According to PBEsol, barium zinc oxide (BaZnO2) (space group No. 152) (-3.6% uniaxial deformation along [0001]) has a strain energy Es of 5.941 meV per atom and a σ (uniaxial, tension positive) of -3.216 GPa.

According to r2SCAN+rVV10 with HSE06 band edges, tetragonal CuAlS2(101) covered by α-Ti3SiC2(0001) (remark: this method failed a lab check: a barrier's change between two metals on one substrate) has an n-type Schottky barrier height of 1.33 eV and a p-type Schottky barrier height of 1.80 eV.

At the r²SCAN level, intermetallic TiRhIrSn (space group No. 119) shows a bulk elastic modulus of 220 GPa.

According to HSE06, intermetallic Nb2CrRu (space group No. 225) (remark: doubtful) has an average Fermi velocity of 5.851 10⁵ m/s.

At the r2SCAN+rVV10 level, the monoclinic Cu2SiSe3(010)/cubic InSb(110) interface shows an ideal work of separation of 0.55 J m-2, a smallest cross-interface atomic separation of 2.57 Å and an interface dipole barrier of 0.50 eV.

At the HSE06 level, potassium lithium gallium bromide (KLiGa2Br8) (space group No. 148) shows a calculated energy band gap of 4.76 eV.

At the r2SCAN+rVV10 level, the orthorhombic HfSi(110)/tetragonal PdS(101) interface (remark: this method failed a lab check: work of separation) shows an ideal work of separation of 2.40 J m-2.

At the PBEsol level, a substitutional Fe impurity at the Pt site in intermetallic Pt2NiCu3 (space group No. 12) (substitution level 1/12) shows a ΔE_sub of 0.50 eV.

According to r²SCAN, Sr5V3O12(O2) (space group No. 176) has a dNN(O–O) of 1.32 Å, a NN V–O separation of 1.70 Å and a NN Sr–O separation of 2.49 Å.

At the r²SCAN level, barium copper gallium germanide (BaCuGaGe2) (space group No. 119) shows a free-carrier plasma frequency of 3.00 eV, a Fermi-surface rms average of vF of 6.28 ×10⁵ m/s, a resistivity–mean free path product (ρλ) of 36.8 ×10⁻¹⁶ Ω m², a minimum plasma energy ħω_p of 2.64 eV, a largest principal value of ωp of 3.17 eV and a resistivity–mean free path product along the best axis of 34.0 ×10⁻¹⁶ Ω m².

At the the study of a defect (r2SCAN+rVV10, against HSE06's band edges) level, Li on Mg's site in MgCd3Te4 (space group Amm2) shows an E_form (mid-gap Fermi level, growth conditions favoring the defect) of 0.19 eV.

At the r2SCAN+U+rVV10 shifted to the HSE06 gap level, Rb3VBr7 (space group Cm) shows a calculated energy difference ΔE (absorption onset minus band gap) of 0.00 eV, a direct absorption onset at α = 10 μm⁻¹ of 1.68 eV, an α_direct at λ = 589 nm of 6.9 per μm and an ideal solar conversion efficiency of a 0.5 micron thick PV cell without phonon-assisted absorption of 31.2 %.

At the r²SCAN level, K2MgGeSe4 (space group No. 121) (+3.6% biaxial strain parallel to (110)) (remark: without LO-TO splitting) shows an ω_max(Γ) of 292 cm⁻¹.

According to r2SCAN+rVV10, TiSeF8 (space group P21/c) has a calculated energy band gap of 4.32 eV.

According to r2SCAN+rVV10, C16H16BrF3O2 (space group No. 4) has a Bader partial charge averaged over C sites of 0.24 e, a Bader partial charge averaged over H sites of 0.04 e, a Bader partial charge averaged over O sites of -1.19 e, a Bader partial charge averaged over Br sites of -0.07 e and a Bader partial charge averaged over F sites of -0.68 e.

At the r2SCAN+rVV10 level, C15H12ClF2N3O3 (space group No. 2) shows an energy above the ground-state hull of 287 meV per atom, an energy of cohesion of 5.04 eV per atom and a mass density of 1.77 g/cc.

According to r²SCAN, the (100) surface of A15 Ta3Sn (terminated by Ta over Ta2Sn and, on the other side, terminated by Ta2Sn over Ta) has an average surface energy of 2.33 J m-2 and a mean tensile surface stress τ (in-plane average) of 2.7 N/m.

According to r2SCAN+U shifted to the HSE06 gap, barium silver nickel fluoride (BaAgNiF6) (space group No. 5) has a n (λ = 589 nm, E at 33° to c) of 1.52, a principal refractive index at 589 nm (35° from a) of 1.64 and a RI at 589 nm (along b) of 1.74.

According to r2SCAN+rVV10, Fd-3m Mg2GeO4(111) on R-3 La4Ti3O12(0001) has an ideal work of separation of 2.87 J m-2, a smallest cross-interface atomic separation of 2.03 Å and an interface dipole barrier of -0.500 eV.

According to r2SCAN+D3(BJ), ilmenite-type MgSnO3 (space group No. 148) has a V/N of 11.2 A^3/atom.

According to PBEsol, Ga3AsSb2 (space group P-3m1) has a formation energy of 0.00 eV per atom.

According to PET-MAD-S 1.6+D3(BJ) (machine-learned potential), a sheet of CaFAt (space group P4/nmm) (1 layer) has a cleavage energy Ecl of 0.22 J m-2.

According to r²SCAN, intermetallic Ti3NbMn (space group No. 12) has an abs. cross section per particle volume (small sphere in water, 400–700 nm) of 10 μm²/μm³ and an abs. cross section per particle volume (small sphere in water, 700–1350 nm) of 3.9 μm²/μm³.

According to r2SCAN shifted to the HSE06 gap + spin-orbit coupling, copper indium zirconium telluride (CuInZrTe3) (space group No. 11) has a calculated energy difference ΔE (absorption onset minus band gap) of 0.24 eV, a direct absorption onset at α = 10 μm⁻¹ of 0.80 eV, an α_direct at λ = 589 nm of 41 per μm and an ideal solar conversion efficiency of a 0.5 micron thick PV cell without phonon-assisted absorption of 0.8 %.

At the r2SCAN with HSE06 band edges level, a Nd antisite on the Sr site in strontium neodymium tantalum oxide (Sr2NdTaO6) (space group No. 14) (remark: further charges may be stable) shows an unpaired electron count excluding 4f shells at charge +1 of 0.00 and an unpaired electron count excluding 4f shells at charge 0 of 1.

At the r2SCAN+rVV10 level, chromium telluride (CrTe2) (space group No. 12) shows a V/N of 25.9 A^3/atom.

According to r2SCAN with HSE06 band edges, a vacancy on the Nd sublattice in barium neodymium gallium oxide (BaNdGaO4) (space group No. 19) (growth conditions most conducive to defect formation) has a formation energy at the VBM for charge state +3 of 2.88 eV, a formation energy at the VBM for charge state +2 of 3.45 eV, a formation energy at the VBM for charge state +1 of 4.43 eV, a formation energy at the VBM for charge state 0 of 5.46 eV, a formation energy at the VBM for charge state -2 of 7.85 eV and a formation energy at the VBM for charge state -3 of 9.65 eV.

At the r2SCAN+U level, chromium molybdenum oxide (CrMoO3) (space group No. 161) shows a V/N of 10.8 A^3/atom.

According to HISS, intermetallic ZnRh2In (space group No. 225) (lattice parameters set to LiRh2In values) has an average DOS within approximately ±0.2 eV of the Fermi level of 0.232 states/eV per atom.

According to r²SCAN, cubic spinel AgIn5S8 (space group No. 216) has a net magnetic moment μ of 0.00 μB per atom.

At the r2SCAN with HSE06 band edges level, an O interstitial in calcium titanium oxide (Ca2TiO4) (space group No. 62) (growth conditions most conducive to defect formation) shows an E_form (EF at midgap) of 1.75 eV.

According to r2SCAN+U, thallium tungsten fluoride (Tl4WF7) (space group No. 12) has a mean W spin moment together with the spin it induces in its surroundings of 3 μB.